Calculated properties

1. SrAuZn2Ge [No. 107]: r2SCAN unscreened free-electron (Drude) plasma energy 5.42 eV, minimum unscreened plasma energy over polarizations 4.88 eV, lowest plasmon energy 12.42 eV, αs (opaque sample) 44 %, light transmittance τv of a 10 nm layer 22 %, energy width ΔE of the hyperbolic window 0.00 eV
2. Laves phase CsBi2 [No. 227]: r2SCAN+rVV10 unscreened free-electron (Drude) plasma energy 6.06 eV, lowest plasmon energy 9.24 eV, Q_LSP (−ε′/ε″) at 633 nm 3.9, αs (opaque sample) 18 %, light transmittance τv of a 10 nm layer 63 %, average interband ε₂ between 800 and 2500 nm 28
3. La3NiSn7 [No. 38]: r2SCAN unscreened free-electron (Drude) plasma energy 3.11 eV, minimum unscreened plasma energy over polarizations 2.12 eV, lowest plasmon energy 13.22 eV, Q_LSP (−ε′/ε″) at 633 nm 0.08, αs (opaque sample) 38 %, light transmittance τv of a 10 nm layer 21 %
4. LaYAl2 [No. 225]: r2SCAN unscreened free-electron (Drude) plasma energy 3.57 eV, lowest plasmon energy 12.85 eV, Q_LSP (−ε′/ε″) at 633 nm 0.20, αs (opaque sample) 39 %, light transmittance τv of a 10 nm layer 18 %, average interband ε₂ between 800 and 2500 nm 27
5. RhPd3Sb2 [No. 12]: r2SCAN unscreened free-electron (Drude) plasma energy 3.89 eV, minimum unscreened plasma energy over polarizations 3.30 eV, lowest plasmon energy 14.02 eV, Q_LSP (−ε′/ε″) at 633 nm 0.15, αs (opaque sample) 39 %, light transmittance τv of a 10 nm layer 18 %
6. TiPdPtZn [No. 216]: r2SCAN unscreened free-electron (Drude) plasma energy 4.23 eV, lowest plasmon energy 12.39 eV, Q_LSP (−ε′/ε″) at 633 nm 0.11, αs (opaque sample) 43 %, light transmittance τv of a 10 nm layer 35 %, average interband ε₂ between 800 and 2500 nm 45
7. SrPd2InGa [P4/nmm]: r2SCAN unscreened free-electron (Drude) plasma energy 5.17 eV, minimum unscreened plasma energy over polarizations 4.37 eV, lowest plasmon energy 11.26 eV, Q_LSP (−ε′/ε″) at 633 nm 1.3, αs (opaque sample) 28 %, light transmittance τv of a 10 nm layer 43 %
8. Pd2BiSb [No. 187]: r2SCAN unscreened free-electron (Drude) plasma energy 6.91 eV, minimum unscreened plasma energy over polarizations 6.60 eV, lowest plasmon energy 14.09 eV, Q_LSP (−ε′/ε″) at 633 nm 1.1, αs (opaque sample) 27 %, light transmittance τv of a 10 nm layer 29 %
9. Hf2RuIr [P4/mmm]: r2SCAN unscreened free-electron (Drude) plasma energy 5.31 eV, minimum unscreened plasma energy over polarizations 4.05 eV, lowest plasmon energy 15.79 eV, αs (opaque sample) 44 %, light transmittance τv of a 10 nm layer 32 %, energy width ΔE of the hyperbolic window 0.00 eV
10. Nb2MoIr [No. 123]: r2SCAN unscreened free-electron (Drude) plasma energy 5.81 eV, minimum unscreened plasma energy over polarizations 5.54 eV, lowest plasmon energy 11.81 eV, Q_LSP (−ε′/ε″) at 633 nm 0.28, αs (opaque sample) 35 %, light transmittance τv of a 10 nm layer 13 %
11. Zr2V4Si3C3 [C2/c]: r2SCAN unscreened free-electron (Drude) plasma energy 2.31 eV, minimum unscreened plasma energy over polarizations 1.91 eV, lowest plasmon energy 21.09 eV, αs (opaque sample) 43 %, light transmittance τv of a 10 nm layer 26 %, energy width ΔE of the hyperbolic window 0.00 eV
12. Mn3Ni4Zn [No. 166]: r2SCAN unscreened free-electron (Drude) plasma energy 6.22 eV, minimum unscreened plasma energy over polarizations 6.07 eV, lowest plasmon energy 14.66 eV, Q_LSP (−ε′/ε″) at 633 nm 0.23, αs (opaque sample) 41 %, light transmittance τv of a 10 nm layer 35 %
13. Sc3Te4 [No. 160]: r2SCAN+rVV10 unscreened free-electron (Drude) plasma energy 2.13 eV, minimum unscreened plasma energy over polarizations 0.18 eV, lowest plasmon energy 16.35 eV, interband absorption onset energy 0.42 eV, αs (opaque sample) 66 %, light transmittance τv of a 10 nm layer 39 %
14. VAlB4 [No. 71]: r2SCAN unscreened free-electron (Drude) plasma energy 3.49 eV, αs (opaque sample) 51 %, light transmittance τv of a 10 nm layer 36 %, average interband ε₂ between 800 and 2500 nm 26
15. Y2IrCu2 [C2/m]: r2SCAN unscreened free-electron (Drude) plasma energy 3.22 eV, minimum unscreened plasma energy over polarizations 2.64 eV, lowest plasmon energy 13.03 eV, Q_LSP (−ε′/ε″) at 633 nm 0.14, αs (opaque sample) 42 %, light transmittance τv of a 10 nm layer 26 %
16. Sc4Cu3Ga [No. 166]: r2SCAN unscreened free-electron (Drude) plasma energy 4.68 eV, minimum unscreened plasma energy over polarizations 4.60 eV, lowest plasmon energy 13.91 eV, αs (opaque sample) 47 %, light transmittance τv of a 10 nm layer 40 %, energy width ΔE of the hyperbolic window 0.00 eV
17. Ir3Te2Se4 [C2/m]: r2SCAN unscreened free-electron (Drude) plasma energy 2.06 eV, minimum unscreened plasma energy over polarizations 1.19 eV, lowest plasmon energy 21.35 eV, αs (opaque sample) 53 %, light transmittance τv of a 10 nm layer 21 %, energy width ΔE of the hyperbolic window 0.00 eV
18. Ca3Zn8In3 [No. 71]: r2SCAN unscreened free-electron (Drude) plasma energy 4.75 eV, minimum unscreened plasma energy over polarizations 4.19 eV, lowest plasmon energy 11.48 eV, Q_LSP (−ε′/ε″) at 633 nm 0.65, αs (opaque sample) 28 %, light transmittance τv of a 10 nm layer 19 %
19. IrZn2 [No. 123]: r2SCAN unscreened free-electron (Drude) plasma energy 6.56 eV, minimum unscreened plasma energy over polarizations 5.38 eV, lowest plasmon energy 13.82 eV, Q_LSP (−ε′/ε″) at 633 nm 1.1, αs (opaque sample) 32 %, light transmittance τv of a 10 nm layer 53 %
20. NbFe4Sn [F-43m]: r2SCAN unscreened free-electron (Drude) plasma energy 1.62 eV, lowest plasmon energy 18.18 eV, αs (opaque sample) 40 %, light transmittance τv of a 10 nm layer 18 %, average interband ε₂ between 800 and 2500 nm 50
21. La3Ta2N6 [No. 139]: r2SCAN unscreened free-electron (Drude) plasma energy 2.81 eV, minimum unscreened plasma energy over polarizations 0.36 eV, lowest plasmon energy 1.19 eV, energy width of the transparent range above the plasmon 0.99 eV, αs (opaque sample) 69 %, light transmittance τv of a 10 nm layer 66 %
22. ZrAl4C4 [P-3m1]: r2SCAN unscreened free-electron (Drude) plasma energy 1.87 eV, minimum unscreened plasma energy over polarizations 0.41 eV, lowest plasmon energy 19.99 eV, αs (opaque sample) 71 %, light transmittance τv of a 10 nm layer 58 %, energy width ΔE of the hyperbolic window 0.31 eV
23. PtAuSb [C2/m]: r2SCAN unscreened free-electron (Drude) plasma energy 5.97 eV, minimum unscreened plasma energy over polarizations 5.31 eV, Q_LSP (−ε′/ε″) at 633 nm 0.55, αs (opaque sample) 30 %, light transmittance τv of a 10 nm layer 21 %, energy width ΔE of the hyperbolic window 0.00 eV
24. PdAu3Zn4 [No. 51]: r2SCAN unscreened free-electron (Drude) plasma energy 8.20 eV, minimum unscreened plasma energy over polarizations 8.06 eV, Q_LSP (−ε′/ε″) at 633 nm 4.2, αs (opaque sample) 18 %, light transmittance τv of a 10 nm layer 53 %, energy width ΔE of the hyperbolic window 0.00 eV
25. Sc6AgAu5 [No. 65]: r2SCAN unscreened free-electron (Drude) plasma energy 4.51 eV, minimum unscreened plasma energy over polarizations 4.15 eV, lowest plasmon energy 11.80 eV, Q_LSP (−ε′/ε″) at 633 nm 0.52, αs (opaque sample) 41 %, light transmittance τv of a 10 nm layer 59 %
26. SmRu2 [No. 194]: r2SCAN unscreened free-electron (Drude) plasma energy 3.69 eV, lowest plasmon energy 10.37 eV, Q_LSP (−ε′/ε″) at 633 nm 0.17, αs (opaque sample) 34 %, light transmittance τv of a 10 nm layer 14 %, energy width ΔE of the hyperbolic window 0.00 eV
27. La3NiSn [No. 194]: r2SCAN unscreened free-electron (Drude) plasma energy 2.84 eV, minimum unscreened plasma energy over polarizations 2.22 eV, lowest plasmon energy 11.31 eV, Q_LSP (−ε′/ε″) at 633 nm 0.12, αs (opaque sample) 43 %, light transmittance τv of a 10 nm layer 25 %
28. Cu5Al3 [Cmmm]: r2SCAN unscreened free-electron (Drude) plasma energy 7.37 eV, minimum unscreened plasma energy over polarizations 6.68 eV, lowest plasmon energy 16.23 eV, αs (opaque sample) 32 %, light transmittance τv of a 10 nm layer 17 %, energy width ΔE of the hyperbolic window 0.00 eV
29. La2YFeBi [No. 123]: r2SCAN+rVV10 unscreened free-electron (Drude) plasma energy 4.39 eV, minimum unscreened plasma energy over polarizations 3.65 eV, lowest plasmon energy 12.76 eV, αs (opaque sample) 49 %, light transmittance τv of a 10 nm layer 28 %, energy width ΔE of the hyperbolic window 0.00 eV
30. Ni2PtZn [No. 139]: r2SCAN unscreened free-electron (Drude) plasma energy 5.28 eV, minimum unscreened plasma energy over polarizations 5.14 eV, Q_LSP (−ε′/ε″) at 633 nm 0.56, αs (opaque sample) 31 %, light transmittance τv of a 10 nm layer 21 %, energy width ΔE of the hyperbolic window 0.00 eV
31. AgTi4S8 [No. 216]: r2SCAN unscreened free-electron (Drude) plasma energy 1.74 eV, lowest plasmon energy 19.70 eV, αs (opaque sample) 66 %, light transmittance τv of a 10 nm layer 45 %, average interband ε₂ between 800 and 2500 nm 7.2
32. body-centered cubic Zr: r2SCAN unscreened free-electron (Drude) plasma energy 6.45 eV, lowest plasmon energy 8.78 eV, Q_LSP (−ε′/ε″) at 633 nm 0.65, αs (opaque sample) 31 %, light transmittance τv of a 10 nm layer 42 %, average interband ε₂ between 800 and 2500 nm 36